Simulation summary

Compound & Symmetry & Method & Remark & Result \\
\hline
monoclinic sodium rhodium fluoride (Na2RhF8) & #12 & r2SCAN shifted to the HSE06 gap & - & calculated onset above band gap 0.03 eV; onset of direct absorption at 10 per μm 3.13 eV; direct absorption at 589 nm 0.00 per μm; efficiency of an ideal solar cell 0.5 μm thick by direct absorption 10.1 % \\
bulk Janus 3R-MoSSe & - & r2SCAN+rVV10 shifted to the HSE06 gap & - & calculated onset above band gap 0.66 eV; onset of direct absorption at 10 per μm 2.04 eV; direct absorption at 589 nm 14 per μm; efficiency of an ideal solar cell 0.5 μm thick by direct absorption 13.5 % \\
K2TeSe2 & Cmc21 & r2SCAN+rVV10 shifted to the HSE06 gap & - & calculated onset above band gap 0.19 eV; onset of direct absorption at 10 per μm 1.78 eV; efficiency of an ideal solar cell 0.5 μm thick by direct absorption 26.9 % \\
Na2LaBiSe4 & P2/m & r2SCAN shifted to the HSE06 gap + spin-orbit coupling & - & calculated onset above band gap 0.34 eV; onset of direct absorption at 10 per μm 2.35 eV; direct absorption at 589 nm 1.4 per μm; efficiency of an ideal solar cell 0.5 μm thick by direct absorption 17.3 % \\
RbLiPaS3 & P21/m & r2SCAN+rVV10 shifted to the HSE06 gap & - & calculated onset above band gap 0.05 eV; onset of direct absorption at 10 per μm 2.36 eV; direct absorption at 589 nm 0.00 per μm; efficiency of an ideal solar cell 0.5 μm thick by direct absorption 16.5 % \\
Dy2HfS5 & Pnma & r2SCAN shifted to the HSE06 gap & 4f levels left out & calculated onset above band gap 0.53 eV; onset of direct absorption at 10 per μm 3.26 eV; direct absorption at 589 nm 0.15 per μm; efficiency of an ideal solar cell 0.5 μm thick by direct absorption 11.2 % \\
tetragonal Br2F4PtRb2 & #139 & r2SCAN shifted to the HSE06 gap & - & calculated onset above band gap 1.08 eV; onset of direct absorption at 10 per μm 3.88 eV; direct absorption at 589 nm 0.00 per μm; efficiency of an ideal solar cell 0.5 μm thick by direct absorption 1.2 % \\
orthorhombic S3SrTe & #19 & r2SCAN+rVV10 shifted to the HSE06 gap & - & calculated onset above band gap 0.59 eV; onset of direct absorption at 10 per μm 3.00 eV; direct absorption at 589 nm 0.00 per μm; efficiency of an ideal solar cell 0.5 μm thick by direct absorption 7.4 % \\
BaTiP2S8 & P-3 & r2SCAN shifted to the HSE06 gap & - & calculated onset above band gap 0.13 eV; onset of direct absorption at 10 per μm 1.82 eV; direct absorption at 589 nm 19 per μm; efficiency of an ideal solar cell 0.5 μm thick by direct absorption 26.2 % \\
orthorhombic Ba4OP2 & #64 & r2SCAN+rVV10 shifted to the HSE06 gap & - & calculated onset above band gap 0.07 eV; onset of direct absorption at 10 per μm 2.28 eV; direct absorption at 589 nm 5.6 per μm; efficiency of an ideal solar cell 0.5 μm thick by direct absorption 28.2 % \\
Sr2BiMnS5 & Cmc21 & r2SCAN shifted to the HSE06 gap & - & calculated onset above band gap 0.23 eV; onset of direct absorption at 10 per μm 1.03 eV; direct absorption at 589 nm 5.7 per μm; efficiency of an ideal solar cell 0.5 μm thick by direct absorption 18.9 % \\
monoclinic barium titanium telluride (Ba2TiTe4) & #11 & r2SCAN+rVV10 shifted to the HSE06 gap & - & calculated onset above band gap 0.10 eV; onset of direct absorption at 10 per μm 2.26 eV; direct absorption at 589 nm 5.7 per μm; efficiency of an ideal solar cell 0.5 μm thick by direct absorption 22.8 % \\
CaAlSiH & P3m1 & r2SCAN shifted to the HSE06 gap & - & calculated onset above band gap 0.80 eV; onset of direct absorption at 10 per μm 2.10 eV; direct absorption at 589 nm 10 per μm; efficiency of an ideal solar cell 0.5 μm thick by direct absorption 12.0 % \\
monoclinic thallium rhodium neptunium sulfide (Tl2Rh2NpS6) & #12 & r2SCAN shifted to the HSE06 gap & - & calculated onset above band gap 0.30 eV; onset of direct absorption at 10 per μm 1.94 eV; direct absorption at 589 nm 15 per μm; efficiency of an ideal solar cell 0.5 μm thick by direct absorption 23.2 % \\
Cs3Pm2SmTe6 & C2/m & r2SCAN+rVV10 shifted to the HSE06 gap & 4f levels left out & calculated onset above band gap 0.76 eV; onset of direct absorption at 10 per μm 2.73 eV; direct absorption at 589 nm 0.00 per μm; efficiency of an ideal solar cell 0.5 μm thick by direct absorption 6.7 % \\
tetragonal Ba2O6PuSb & #87 & r2SCAN shifted to the HSE06 gap & - & calculated onset above band gap 0.10 eV; onset of direct absorption at 10 per μm 2.92 eV; direct absorption at 589 nm 0.00 per μm; efficiency of an ideal solar cell 0.5 μm thick by direct absorption 7.3 % \\
tetragonal AgCl2F2 & #127 & r2SCAN+rVV10 shifted to the HSE06 gap & - & calculated onset above band gap 0.36 eV; onset of direct absorption at 10 per μm 2.44 eV; direct absorption at 589 nm 0.00 per μm; efficiency of an ideal solar cell 0.5 μm thick by direct absorption 11.8 % \\
tetragonal cesium sulfide (Cs5S3) & #87 & r2SCAN+rVV10 shifted to the HSE06 gap & - & calculated onset above band gap 0.57 eV; onset of direct absorption at 10 per μm 4.25 eV; direct absorption at 589 nm 0.00 per μm; efficiency of an ideal solar cell 0.5 μm thick by direct absorption 4.7 % \\
needle-like SrHfSe3 & Pnma & r2SCAN+rVV10 shifted to the HSE06 gap & - & calculated onset above band gap 0.07 eV; onset of direct absorption at 10 per μm 2.16 eV; direct absorption at 589 nm 7.2 per μm; efficiency of an ideal solar cell 0.5 μm thick by direct absorption 25.3 % \\
rhombohedral rubidium yttrium plutonium selenide (Rb4Y3PuSe8) & #166 & r2SCAN+rVV10 shifted to the HSE06 gap & - & calculated onset above band gap 0.25 eV; onset of direct absorption at 10 per μm 3.90 eV; direct absorption at 589 nm 0.00 per μm; efficiency of an ideal solar cell 0.5 μm thick by direct absorption 10.1 % \\
orthorhombic Ag2AuPS4 & #42 & r2SCAN shifted to the HSE06 gap & - & calculated onset above band gap 0.39 eV; onset of direct absorption at 10 per μm 3.14 eV; direct absorption at 589 nm 0.00 per μm; efficiency of an ideal solar cell 0.5 μm thick by direct absorption 9.9 % \\
triclinic sodium cobalt chloride (NaCoCl4) & #2 & r2SCAN+U shifted to the HSE06 gap & - & calculated onset above band gap 0.08 eV; onset of direct absorption at 10 per μm 2.47 eV; direct absorption at 589 nm 0.00 per μm; efficiency of an ideal solar cell 0.5 μm thick by direct absorption 14.3 % \\
monoclinic rubidium titanium telluride (RbTiTe2) & #15 & r2SCAN+rVV10 shifted to the HSE06 gap & - & calculated onset above band gap 0.35 eV; direct absorption at 589 nm 0.052 per μm; efficiency of an ideal solar cell 0.5 μm thick by direct absorption 15.5 % \\
monoclinic silver rhodium fluoride (Ag4RhF7) & #12 & r2SCAN shifted to the HSE06 gap & - & calculated onset above band gap 0.13 eV; onset of direct absorption at 10 per μm 4.20 eV; direct absorption at 589 nm 1.2 per μm; efficiency of an ideal solar cell 0.5 μm thick by direct absorption 15.8 % \\
CsRb2KAu4 & R-3m & r2SCAN shifted to the HSE06 gap + spin-orbit coupling & - & calculated onset above band gap 1.15 eV; onset of direct absorption at 10 per μm 2.04 eV; direct absorption at 589 nm 12 per μm; efficiency of an ideal solar cell 0.5 μm thick by direct absorption 2.7 % \\
Sr2PbUS6 & R3 & r2SCAN shifted to the HSE06 gap + spin-orbit coupling & - & calculated onset above band gap 0.26 eV; onset of direct absorption at 10 per μm 2.20 eV; direct absorption at 589 nm 6.4 per μm; efficiency of an ideal solar cell 0.5 μm thick by direct absorption 24.3 % \\
triclinic iron titanium oxide (Fe9Ti7O24) & #1 & r2SCAN+U shifted to the HSE06 gap & - & calculated onset above band gap 0.09 eV; onset of direct absorption at 10 per μm 1.81 eV; direct absorption at 589 nm 1.9 per μm; efficiency of an ideal solar cell 0.5 μm thick by direct absorption 27.2 % \\
K2Rh2NpSe6 & C2/m & r2SCAN+rVV10 shifted to the HSE06 gap & - & calculated onset above band gap 0.21 eV; onset of direct absorption at 10 per μm 2.07 eV; direct absorption at 589 nm 12 per μm; efficiency of an ideal solar cell 0.5 μm thick by direct absorption 22.3 % \\
Gd2V2O7 & C2 & r2SCAN+U shifted to the HSE06 gap & - & calculated onset above band gap 0.19 eV; onset of direct absorption at 10 per μm 2.63 eV; direct absorption at 589 nm 0.00 per μm; efficiency of an ideal solar cell 0.5 μm thick by direct absorption 8.3 % \\
monoclinic Cl8Cu2Ga2Se7 & #15 & r2SCAN+rVV10 shifted to the HSE06 gap & - & calculated onset above band gap 0.07 eV; onset of direct absorption at 10 per μm 3.31 eV; direct absorption at 589 nm 0.00 per μm; efficiency of an ideal solar cell 0.5 μm thick by direct absorption 7.7 % \\
tetragonal calcium magnesium silicide (CaMgSi) & #129 & r2SCAN shifted to the HSE06 gap & - & calculated onset above band gap 0.10 eV; onset of direct absorption at 10 per μm 1.89 eV; direct absorption at 589 nm 32 per μm; efficiency of an ideal solar cell 0.5 μm thick by direct absorption 12.6 % \\
CuCrHfSe4 & Imma & r2SCAN shifted to the HSE06 gap & - & calculated onset above band gap 0.09 eV; onset of direct absorption at 10 per μm 1.69 eV; direct absorption at 589 nm 19 per μm; efficiency of an ideal solar cell 0.5 μm thick by direct absorption 22.4 % \\